Simulation summary

1. α-Zr₂N₂S: PBEsol Debye temperature ΘD from the average sound velocity 529.3 K
2. IrCu (P4/mmm): PBE Debye temperature ΘD from the average sound velocity 300.1 K
3. rutile germanium dioxide (P4₂/mnm), at 4 gigapascals: PBEsol Debye temperature ΘD from the average sound velocity 738.9 K; vs observed: GeO2 (rutile, P42/mnm) at ambient pressure: Debye temperature 773.3 K (293 K, from elastic constants, Hill average of single-crystal elastic constants, ultrasonic pulse)
4. ordered SnPbSSe₀.₅Te₀.₅ (Pm), (2,2) superlattice: PET-OMat-S (machine-learned potential) Debye temperature ΘD from the average sound velocity 144.5 K
5. Pb₃CdSe₄ (R-3m): PBEsol Debye temperature ΘD from the average sound velocity 191.9 K
6. AlBN₂ (R3m): PBEsol Debye temperature ΘD from the average sound velocity 1069 K
7. TaWN (P3m1): PBEsol Debye temperature ΘD from the average sound velocity 362.2 K
8. wulfenite (lead molybdate) (I4₁/a): PBEsol Debye temperature ΘD from the average sound velocity 267.9 K; vs observed: Debye temperature 190 K (from elastic constants)